{"formula": "α-Al2O3", "sg": "R-3c", "case": "Cl on O's site, in the growth that favours it most", "xc": "r2SCAN with HSE06 band edges", "remark": "further charges may be stable", "formation energy ΔEf with the Fermi level at the center of the bandgap [eV]": 3.11}
{"formula": "CuAg2LaF8", "sg": "#2", "xc": "r2SCAN", "calculated band-gap energy [eV]": 0.00}
{"formula": "Ga4SrO7", "sg": "#31", "case": "n-type carriers", "xc": "HSE06+SOC", "thermoelectric power at 900 K and a carrier density of 1e+18 cm⁻³ [μV/K]": -507, "thermoelectric power at 900 K and a carrier density of 1e+19 cm⁻³ [μV/K]": -311, "thermoelectric power at 900 K and a carrier density of 1e+20 cm⁻³ [μV/K]": -135}
{"formula": "Au2InGa2", "sg": "P21/m", "xc": "r2SCAN", "reflectivity (450 nm) [%]": 74, "reflectivity (550 nm) [%]": 74, "reflectivity (633 nm) [%]": 74, "reflectivity (650 nm) [%]": 73}
{"formula": "AlHf4C2Se", "sg": "#187", "xc": "r2SCAN", "density of electronic states g(E) within roughly 0.2 eV on either side of the Fermi level [states/eV per atom]": 0.181}
{"formula": "CuMnO2", "sg": "C2/m", "xc": "LDA+U", "turn angle per unit length of the magnetic spiral by the generalized Bloch theorem (GBT) [° per nm]": 0}
{"formula": "Bi2CdSrK2", "sg": "#26", "xc": "r2SCAN+rVV10", "electric field gradient Vzz at Sr [×10²¹ V/m²]": 1.93, "EFG asymmetry parameter η at the Sr site": 0.04, "Sr quadrupolar coupling magnitude [MHz]": 14.2, "max. NQR freq. (Sr) [MHz]": 2.37, "electric field gradient Vzz at Cd [×10²¹ V/m²]": -3.97, "EFG asymmetry parameter η at the Cd site": 0.97}
{"formula": "PaCe3Li3S8", "sg": "#166", "xc": "HSE06", "calculated band-gap energy [eV]": 1.40}
{"formula": "MoCaBaF7", "sg": "#14", "xc": "r2SCAN+U", "energy separation between the spin-up and spin-down valence band maxima [eV]": 2.50, "energy separation between the spin-up and spin-down conduction band minima [eV]": 0.00}
{"formula": "double perovskite CaBa2TeO6", "xc": "the study of doping limits (r2SCAN, against HSE06's band edges)", "p-type pinning energy relative to the VBM [eV]": 0.81}
{"formula": "Li3SbO4", "sg": "#13", "case": "carbon atom occupying an oxygen lattice site (C_O), site 4g at 0.28 0.4 0.51", "xc": "HSE06", "remark": "further charges may be stable", "(-1/-2) thermodynamic transition level above the valence band edge [eV]": 4.15, "(-1/-2) thermodynamic transition level below the conduction band edge [eV]": 1.00}
{"formula": "Fm-3m Ir(111) grown on P4_2/mnm MgSb2O6(101)", "xc": "r2SCAN+rVV10", "shortest nearest-neighbor distance across the interface [Å]": 2.00, "interface dipole Δ [eV]": -0.479}
{"formula": "VGaAl2", "sg": "I-4m2", "xc": "r2SCAN", "real part of the relative permittivity at 633 nm": 17, "ε″(633 nm)": 22}
{"formula": "GaLaSi", "sg": "#109", "xc": "r2SCAN", "remark": "metallic, and in good metals electrons carry most of the heat", "bulk-to-shear modulus ratio": 1.51, "longitudinal sound velocity vL [km/s]": 5.08, "transverse sound velocity [km/s]": 3.01, "mean sound speed [km/s]": 3.33, "Debye temp. [K]": 352, "minimal lattice thermal conductivity (k_min) [W m-1 K-1]": 0.78}
{"formula": "Hf2C", "sg": "R-3m", "xc": "r2SCAN", "(ρλ)_ab [10⁻¹⁶ Ω m²]": 11.54, "ρλ along the c-axis [10⁻¹⁶ Ω m²]": 13.88}
{"formula": "Ca2Rh4Sb3As", "sg": "P-4m2", "xc": "r2SCAN", "D(EF) [per eV per atom]": 0.56}
{"formula": "MgZn7O8", "sg": "Cm", "xc": "HSE06", "calculated band-gap energy [eV]": 2.80}
{"formula": "Ni4Te3SO4", "sg": "#107", "case": "spins ferromagnetic", "xc": "r2SCAN", "density of electronic states g(E) within roughly 0.4 eV on either side of the Fermi level [states/eV per atom]": 0.510, "spin polarization around the Fermi energy [%]": -6.35, "maximum spin magnetic moment on a single atom [Bohr magnetons]": 1.345}
{"formula": "TaWRu4Rh2", "sg": "P4/mmm", "xc": "PBEsol", "cell volume per atom [Å3/atom]": 14.1}
{"formula": "RuZrCaO6(0001)", "sg": "#163", "case": "top layer half a layer of Ca, then 3 O", "xc": "r2SCAN", "vacuum work function [eV]": 6.58}
{"formula": "Mo3Te4", "sg": "#148", "case": "at 300 K", "xc": "r2SCAN", "phonon frequency at 50% of cumulative κ_lat (grain size 100 nm) [cm^-1]": 31, "phonon frequency at 90% of cumulative κ_lat (grain size 100 nm) [cm^-1]": 58}
{"formula": "Co3Si", "sg": "#194", "case": "cadmium atom occupying a cobalt lattice site (Cd_Co), 1 in 18", "xc": "HISS", "density of electronic states g(E) within roughly 0.4 eV on either side of the Fermi level [states/eV per atom]": 0.333}
{"formula": "NbLu2LiO6", "sg": "#146", "xc": "SevenNet-0+D3(BJ) (machine-learned potential)", "K0 [GPa]": 64}
{"formula": "MnTlKF6", "sg": "#163", "xc": "r2SCAN+U", "hole effective density of states (Nv) at 300 K [per cm³]": 2.3e+21, "energy offset ΔE to the next same-spin valence band [eV]": 0.00, "energy offset to the valence-band maximum of the other spin channel [eV]": 2.70}
{"formula": "NiRh4Ca2B4", "sg": "#69", "case": "hafnium atom occupying a calcium lattice site (Hf_Ca), 1 in 8", "xc": "TM", "density of electronic states g(E) within roughly 0.4 eV on either side of the Fermi level [states/eV per atom]": 0.242}
{"formula": "Ti2CuB2", "sg": "Cmmm", "xc": "r2SCAN", "D(EF) [per eV per atom]": 0.36}
{"formula": "skutterudite Pt4BaGe12", "xc": "r2SCAN", "single-crystal elastic constant C11 [GPa]": 161, "single-crystal elastic constant C12 [GPa]": 83.0, "single-crystal elastic constant C44 [GPa]": 10.1}
{"formula": "K3Si(NO3)F6", "sg": "P63/mmc", "xc": "r2SCAN", "mn* parallel to the (001) plane [m₀]": 6.6, "electron mass parallel to the c-axis [m₀]": 13}
{"formula": "RhMgSi3", "sg": "#44", "xc": "r2SCAN", "reflectivity (450 nm) [%]": 58, "reflectivity (550 nm) [%]": 56, "reflectivity (633 nm) [%]": 60, "reflectivity (650 nm) [%]": 60}
{"formula": "BaMg3C4O12", "sg": "#155", "case": "lithium atom occupying a magnesium lattice site (Li_Mg)", "xc": "HSE06", "remark": "further charges may be stable", "(0/-1) thermodynamic transition level above the valence band edge [eV]": 0.84, "(0/-1) thermodynamic transition level below the conduction band edge [eV]": 5.97}
{"formula": "FeCoRh6", "sg": "P4/mmm", "xc": "r2SCAN", "average Fe Bader charge [e]": 0.79, "average Co Bader charge [e]": 0.52, "average Rh Bader charge [e]": -0.22}
{"formula": "CrLi5Br8", "sg": "#65", "xc": "r2SCAN+U", "hole effective mass along the b axis [m₀]": 2.0, "mh* (∥ a) [m₀]": 3.3, "c-axis hole mass mh,c [m₀]": 4.0}